Computed values

* NaPO2F2 (space group Pnma): PBE0 unit cell volume 362.4 Å³, number of formula units Z 4
* ZnAsSe (space group P-3m1): DFT (r2SCAN) unit cell volume (Z = 2) 157.3 Å³, volume per atom 26.21 Å³
* InGaSeTe (space group R3m): MACE-MPA-0+D3(BJ) (machine-learned potential) unit cell volume (hexagonal axes) 346.7 Å³, number of formula units Z 3, volume per atom 28.89 Å³
* YMgCuP2 (space group P3m1): r2SCAN+rVV10 unit cell volume (5 atoms) 93.65 Å³, volume per atom 18.73 Å³
* AlGa2As3 (space group P3m1): DFT (LDA) unit cell volume 133.5 Å³, number of atoms in the cell 6
* Rb2SbBrCl4 (space group Cm): r2SCAN+rVV10 unit cell volume (16 atoms) 507.2 Å³, volume per atom 31.70 Å³
* Sr4Pt2Pd (space group R-3m): PET-OMat-S (machine-learned potential) unit cell volume (hexagonal axes) 611.2 Å³, number of formula units Z 3, volume per atom 29.10 Å³
* Sr2HfGeO6 (space group P4/mmm): DFT (r2SCAN) unit cell volume 125.8 Å³, number of formula units Z 1
* T′-La2CuO4 (space group I4/mmm): mBEEF unit cell volume 201.3 Å³, number of formula units Z 2
* CsSc3Au2Te6 (space group C2/m): PET-OMat-S (machine-learned potential) unit cell volume (Z = 2) 759.8 Å³
* Y5Ge4Te (space group Pmmn): DFT-PBEsol unit cell volume 463.6 Å³, number of formula units Z 2, volume per atom 23.18 Å³
* Zr3FeSe6 (space group R-3): N12 (remark: doubtful) unit cell volume (hexagonal axes, 30 atoms) 595.0 Å³
* SrNiPdAlSi (space group Pma2): DFT (r2SCAN) unit cell volume 361.1 Å³, number of formula units Z 4, volume per atom 18.05 Å³
* In5GaAs6 (space group Cm): DFT-PBE unit cell volume 687.3 Å³, number of formula units Z 2
* Cu4Sn3Pb5 (space group P-43m): hybrid DFT (HSE06) unit cell volume (Z = 1) 292.7 Å³, volume per atom 24.40 Å³
* β-W-type Nb3In: vdW-DF-C09 unit cell volume (8 atoms) 146.8 Å³
* Ti2Pd5 (space group C2/c): DFT (r2SCAN) unit cell volume 423.6 Å³, number of atoms in the cell 28, volume per atom 15.13 Å³
* ScTeSe4 (space group C2/m): rVV10 unit cell volume (Z = 2) 323.2 Å³
* Ba2PdGa (space group R3m): DFT-PBEsol unit cell volume (hexagonal axes) 438.9 Å³, number of formula units Z 3, volume per atom 36.57 Å³
* VCr3B2 (space group Fmm2): vdW-DF3-opt2 unit cell volume 228.8 Å³, number of atoms in the cell 24
* InAl4P3As2 (space group Cm): DFT-PBE unit cell volume 457.3 Å³, number of atoms in the cell 20
* Fe3Rh4Cu (space group R-3m): DFT (r2SCAN) unit cell volume (hexagonal axes) 317.0 Å³, number of formula units Z 3
* NaZn2GaSe4 (space group I-4): r2SCAN+rVV10 unit cell volume (Z = 2) 388.8 Å³, volume per atom 24.30 Å³
* NaSr3SbO6 (space group R-3c): DFT (r2SCAN) unit cell volume (hexagonal axes, 66 atoms) 959.6 Å³, volume per atom 14.54 Å³